2H-LiNbS2 | r²SCAN | energy above the convex hull: 0.0 meV/atom | atomisation energy per atom: 4.98 eV atom⁻¹ | crystal density: 4.29 g/cm^3
C13H15NO3 (No. 2) | r²SCAN+rVV10 | energy above the convex hull: 177 meV/atom | atomisation energy per atom: 4.87 eV atom⁻¹ | crystal density: 1.41 g/cm^3
ErAsO4 (No. 141) | r²SCAN (remark: 4f levels left out) | energy above the convex hull: 0.0 meV/atom | crystal density: 6.65 g/cm^3
PbPdUO6 (No. 163) | r²SCAN | energy above the convex hull: 50 meV/atom | atomisation energy per atom: 5.15 eV atom⁻¹ | crystal density: 7.90 g/cm^3 | spin-orbit-corrected formation energy per atom: -1.874 eV atom⁻¹
Gd(SH)3 (P63/m) | r²SCAN | energy above the convex hull: 6 meV/atom | atomisation energy per atom: 3.79 eV atom⁻¹ | crystal density: 3.77 g/cm^3
ordered Cs0.5K0.5BeCl3 (No. 15) | r²SCAN+rVV10 | energy above the convex hull: 66 meV/atom | atomisation energy per atom: 3.69 eV atom⁻¹ | crystal density: 2.18 g/cm^3
ordered Cd0.25Zn0.75Se (No. 115) | r²SCAN+rVV10 | energy above the convex hull: 10 meV/atom | atomisation energy per atom: 2.94 eV atom⁻¹ | crystal density: 5.44 g/cm^3
PbAsF5 (No. 1) | r²SCAN | energy above the convex hull: 43 meV/atom | atomisation energy per atom: 3.79 eV atom⁻¹ | crystal density: 5.99 g/cm^3 | spin-orbit-corrected formation energy per atom: -2.294 eV atom⁻¹
CdPuF6 (No. 166) | r²SCAN+U | energy above the convex hull: 83 meV/atom | crystal density: 4.66 g/cm^3
C22H14Cl2F4N6O2Zn (No. 5) | r²SCAN+rVV10 | energy above the convex hull: 293 meV/atom | atomisation energy per atom: 5.11 eV atom⁻¹ | crystal density: 1.84 g/cm^3
KPtPaTe3 (No. 63) | r²SCAN+rVV10 | energy above the convex hull: 35 meV/atom | atomisation energy per atom: 4.57 eV atom⁻¹ | crystal density: 7.73 g/cm^3 | spin-orbit-corrected formation energy per atom: -0.998 eV atom⁻¹
MnInCl6 (No. 5) | r²SCAN+U+rVV10 | energy above the convex hull: 17 meV/atom | crystal density: 3.21 g/cm^3
LiLa2PuS5 (Cmc21) | r²SCAN | energy above the convex hull: 35 meV/atom | atomisation energy per atom: 5.27 eV atom⁻¹ | crystal density: 5.54 g/cm^3 | spin-orbit-corrected formation energy per atom: -2.216 eV atom⁻¹
Ba2CuWO6 (No. 12) | r²SCAN | energy above the convex hull: 37 meV/atom | atomisation energy per atom: 5.78 eV atom⁻¹ | crystal density: 7.38 g/cm^3 | spin-orbit-corrected formation energy per atom: -2.472 eV atom⁻¹
FeGeS (No. 14) | r²SCAN | energy above the convex hull: 185 meV/atom | atomisation energy per atom: 4.01 eV atom⁻¹ | crystal density: 6.35 g/cm^3
PbMnVCl6 (No. 163) | r²SCAN+U+rVV10 | energy above the convex hull: 26 meV/atom | crystal density: 3.88 g/cm^3 | spin-orbit-corrected formation energy per atom: -1.488 eV atom⁻¹
K2HfSnS4 (P2/m) | r²SCAN+rVV10 | energy above the convex hull: 23 meV/atom | atomisation energy per atom: 4.45 eV atom⁻¹ | crystal density: 4.25 g/cm^3 | spin-orbit-corrected formation energy per atom: -1.404 eV atom⁻¹
RbCdInBr6 (P312) | r²SCAN+rVV10 | energy above the convex hull: 29 meV/atom | atomisation energy per atom: 2.75 eV atom⁻¹ | crystal density: 4.13 g/cm^3
C10H14N2O6S2 (No. 14) | r²SCAN+rVV10 | energy above the convex hull: 137 meV/atom | atomisation energy per atom: 4.68 eV atom⁻¹ | crystal density: 1.71 g/cm^3
KTl2NpBr8 (No. 12) | r²SCAN+rVV10 | energy above the convex hull: 106 meV/atom | atomisation energy per atom: 3.15 eV atom⁻¹ | crystal density: 4.93 g/cm^3 | spin-orbit-corrected formation energy per atom: -1.249 eV atom⁻¹
Li2RhF6 (No. 136) | r²SCAN | energy above the convex hull: 0.0 meV/atom | atomisation energy per atom: 3.97 eV atom⁻¹ | crystal density: 3.99 g/cm^3
NaLaCdCl6 (No. 163) | r²SCAN+rVV10 | energy above the convex hull: 74 meV/atom | atomisation energy per atom: 3.77 eV atom⁻¹ | crystal density: 3.27 g/cm^3
Tl3ScSb2Te6 (No. 12) | r²SCAN+rVV10 | energy above the convex hull: 0.0 meV/atom | atomisation energy per atom: 3.18 eV atom⁻¹ | crystal density: 7.05 g/cm^3 | spin-orbit-corrected formation energy per atom: -0.488 eV atom⁻¹
CdZnTeSe (P3m1) | r²SCAN+rVV10 | energy above the convex hull: 107 meV/atom | atomisation energy per atom: 2.62 eV atom⁻¹ | crystal density: 5.65 g/cm^3 | spin-orbit-corrected formation energy per atom: -0.561 eV atom⁻¹